First-principles data

Q: What does r²SCAN+rVV10 give for In3Ga2AsSb4 [R3m]?
A: The D(E) averaged from about 0.2 eV below to about 0.2 eV above EF is 0.025 states/eV per atom.

Q: What does r²SCAN give for Ni6GeSb [P4/mmm]?
A: The hyperbolic bandwidth is 0.00 eV and the mean imaginary dielectric constant ε₂ due to interband transitions at wavelengths of 800 to 2500 nm is 45.

Q: What does r²SCAN+rVV10 with HSE06 band edges give for 1L-ZrS2/1L-PtSeTe (remark: unreliable, as it has next to no gap)?
A: The conduction band offset ΔEc (positive if lower in PtSeTe) is -1.02 eV.

Q: What does r²SCAN give for Ag5Au4In [C2/m]?
A: The electric field gradient Vzz at In is -1.96 ×10²¹ V/m², the η of the EFG at In is 0.14, the absolute value of the nuclear quadrupole coupling constant of indium is 36.5 MHz and the highest zero-field quadrupole resonance frequency of the In nuclei is 6.08 MHz.

Q: What does GGA-PBEsol give for a neutral O vacancy (site 4 of 6) in RbMnO2 [P-1] (24-atom cell) (remark: not the ground state; doubtful: a missing or small moment may come from starting with too little spin, or none)?
A: The total magnetization of the cell is 24 μB and the highest spin magnetic moment among all atomic sites is 3.324 μB.

Q: What does GGA-PBEsol give for Pb3CdS4 [R-3m]?
A: The lowest optical phonon frequency at Γ (imaginary shown as negative) is 41.38 cm-1.

Task: estimate the GGA-PBEsol result for PdRuF6 [P312].
Answer: calculated band gap 0.00 eV

Q: What does HSE give for Zr3TaPt4Pd8 [I4/mmm]?
A: The D(E) averaged from about 0.4 eV below to about 0.4 eV above EF is 0.599 states/eV per atom.

Q: What does HSE give for CsNiO2 [C2/m] (temperature: 300)?
A: The τ_4ph⁻¹/τ_tot⁻¹ for heat-carrying phonons at room temperature (HSE06, Boltzmann equation) is 23.1 % and the phonon mean free path at 50% cumulative lattice thermal conductivity at room temperature (BTE, HSE06) is 5.8 nm.

Task: estimate the r²SCAN result for Sc3PtAuIn3 [P-6].
Answer: ρλ along the worst axis 25.3 ×10⁻¹⁶ Ω m²

Task: estimate the r²SCAN result for DyCo2Ge2 [I4/mmm].
Answer: unscreened free-carrier plasma energy ħω_p 3.57 eV, lowest plasmon energy 17.91 eV, total solar absorptance of an opaque surface 48 %, daylight transmission at 10 nm thickness 35 % and mean imaginary dielectric constant ε₂ due to interband transitions at wavelengths of 800 to 2500 nm 25

Q: What does r²SCAN give for Rb3GeO3(NH2) [P-1]?
A: The ε_STH − ε_VBM is 2.02 eV and the energy gain upon hole self-trapping is 0.814 eV.

Q: What does r²SCAN + spin-orbit coupling give for electrons in BaCdSb2 [I4/mmm] (remark: The undoped crystal's own electrons and holes change the coefficient by 10 μV/K or more up to 10²⁰ per cm³ at 300 K, up to 10²⁰ at 600 K and up to 10²⁰ at 900 K, and the second set's often at heavier doping and lower temperature too. Those values hang on the overlap, and on giving electrons and holes the same relaxation time. r2SCAN can close a real gap)?
A: The S (600 K, doping 1e+19 cm⁻³) is -30 μV/K and the S (600 K, doping 1e+20 cm⁻³) is -44 μV/K.

Q: What does HSE give for K3UO4 [P2/c]?
A: The calculated direct band gap is 3.72 eV.

Q: What does r²SCAN give for Y4RuPd2 [R-3m]?
A: The density of electronic states at εF is 0.51 per eV per atom.

Task: estimate the HSE06 + spin-orbit coupling result for holes in La2SiO4Se [Pbcm].
Answer: S (900 K, doping 1e+18 cm⁻³) 734 μV/K, S (900 K, doping 1e+19 cm⁻³) 536 μV/K, S (900 K, doping 1e+20 cm⁻³) 337 μV/K and S (900 K, doping 1e+21 cm⁻³) 135 μV/K

Task: estimate the r²SCAN + spin-orbit coupling result for holes in Na5GaGe2 [P21/m] (remark: The undoped crystal's own electrons and holes change the coefficient by 10 μV/K or more up to 10¹⁹ per cm³ at 600 K and up to 10²⁰ at 900 K, and the second set's often at heavier doping and lower temperature too. Those values, of which some even have their sign reversed, hang on the gap, and on giving electrons and holes the same relaxation time. r2SCAN usually makes a gap too narrow. HSE06 gives these bands a gap of 0.38 eV).
Answer: S (300 K, doping 1e+18 cm⁻³) 570 μV/K, S (300 K, doping 1e+19 cm⁻³) 374 μV/K, S (300 K, doping 1e+20 cm⁻³) 195 μV/K and S (300 K, doping 1e+21 cm⁻³) 89 μV/K

Task: estimate the r²SCAN result for EuIrGe2 [Cmcm].
Answer: bare plasma frequency ωpl 3.45 eV, root-mean-square Fermi velocity 3.61 ×10⁵ m/s, electrical resistivity times electron MFP 16.4 ×10⁻¹⁶ Ω m², min. plasma freq. 2.55 eV, maximum Drude plasma frequency 4.65 eV and resistivity × MFP along the best axis 9.57 ×10⁻¹⁶ Ω m²

Q: What does r²SCAN give for TaV3Mo6 [P-1]?
A: The bare plasma frequency ωpl is 5.76 eV, the root-mean-square Fermi velocity is 5.71 ×10⁵ m/s, the electrical resistivity times electron MFP is 9.29 ×10⁻¹⁶ Ω m², the min. plasma freq. is 5.12 eV, the maximum Drude plasma frequency is 6.80 eV and the resistivity × MFP along the best axis is 6.89 ×10⁻¹⁶ Ω m².

Task: estimate the r²SCAN result for Pr2Mn2O3Se2 [I4/mmm].
Answer: energy offset ΔE to the next same-spin valence band 0.74 eV

Q: What does LDA give for Nb3Ni2 [P63/mmc] (+3.38% shear strain between [11-20] and [0001])?
A: The D(E) averaged from about 0.2 eV below to about 0.2 eV above EF is 1.301 states/eV per atom.

Task: estimate the r²SCAN shifted to the HSE06 gap result for AgCrZrS4 [P2/m].
Answer: calculated absorption onset relative to the band gap 0.08 eV, E_onset (direct absorption, α = 10/μm) 2.19 eV, α_direct at λ = 589 nm 6.9 per μm and η_max of an ideal 0.5 μm thick solar cell (direct transitions only) 28.6 %

Q: What does MACE-MPA-0 (machine-learned potential) give for Ni3PdZn4As4 [P-43m]?
A: The polycrystalline transverse sound velocity is 1.850 km/s and the Debye temperature from elastic constants is 246.7 K.

Q: What does r²SCAN give for LiAcUO5 [C2/c]?
A: The electron occupation of the 5f subshell per uranium atom is 2.5, the VBM-referenced center of mass of the occupied U 5f partial DOS is -1.88 eV, the electron occupation of the 2p subshell per oxygen atom is 4.6 and the VBM-referenced center of mass of the occupied O 2p partial DOS is -2.08 eV.

Task: estimate the r²SCAN+U result for Mn5Si2O10 [P21/c].
Answer: CBM effective mass 10.00 m_0

Task: estimate the r²SCAN result for the v_Ga-Si_As associate in zinc-blende gallium arsenide (remark: Si_As–v_Ga can rearrange into a lower defect).
Answer: metastable (-1/-2) defect level above the top of the valence band 0.31 eV

Q: What does r²SCAN + spin-orbit coupling give for CdZnSi2P4 [I-4]?
A: The undoped a-axis Seebeck coefficient at 900 K is -340 μV/K and the Seebeck coefficient Sc of the undoped material at 900 K is -154 μV/K.

Task: estimate the HSE result for AgRhS2 [P3m1].
Answer: ΔHf -0.48 eV per atom

Q: What does r²SCAN give for LaScNi2Si2 [P-3m1]?
A: The mean imaginary dielectric constant ε₂ due to interband transitions at wavelengths of 800 to 2500 nm is 19.

Q: What does r²SCAN give for Ge5Si7C4 [Pm] ([001] axis strained uniaxially by -1%)?
A: The d_max from Ge to its first coordination shell is 2.384 Å and the average lateral strain is 0.251 %.

Q: What does r²SCAN give for Y6As2P3S [C2/m]?
A: The mean energy of the filled phosphorus 3p states measured from the Fermi level is -2.99 eV, the electron occupation of the 3p subshell per sulfur atom is 4.8 and the mean energy of the filled sulfur 3p states measured from the Fermi level is -4.76 eV.

Q: What does PET-MAD-S 1.6 (machine-learned potential) give for Mg2Be4S3Se3 [P3m1]?
A: The shear modulus (VRH average) is 36.49 GPa, the E_Hill is 93.09 GPa, the elastic stiffness c11 is 121.4 GPa, the elastic stiffness c12 is 43.79 GPa, the elastic stiffness c13 is 33.47 GPa and the elastic stiffness c33 is 159.6 GPa.